Simulation summary

We ran PET-OMat-S (machine-learned potential) on Cd2Ge2PBiAs2 [C2] and found that its volume of the conventional unit cell (Z = 2) is 442.8 Å³ and its volume per atom is 27.67 Å³. We ran DFT (PBEsol) on BaTeCl6 [C2] and found that its cell volume (16 atoms) is 483.1 Å³. When orthorhombic VCo5PdPt [#38] is calculated with r2SCAN meta-GGA, the cell volume V (Z = 2) is 195.4 Å³. When orthorhombic Sr3ZnIn [#63] is calculated with PET-OMat-S (machine-learned potential), the unit cell volume (20 atoms) is 735.5 Å³ and the volume per atom is 36.78 Å³. When Na3Cr2P3S12 [P21/c] is calculated with r2SCAN meta-GGA, the cell volume is 1922 Å³, the number of formula units Z is 4 and the volume per atom is 24.02 Å³. When CsPCl6 [R-3m] is calculated with r2SCAN meta-GGA, the cell volume V (hexagonal axes, 24 atoms) is 691.2 Å³. When Li2MgS2 [R3m] is calculated with r2SCANh, the volume of the unit cell (hexagonal axes, Z = 3) is 282.4 Å³ and the volume per atom is 18.83 Å³. When TiNb3Co4Si4 [Pm] is calculated with DFT (PBEsol), the conventional cell volume is 176.2 Å³ and the number of atoms in the cell is 12.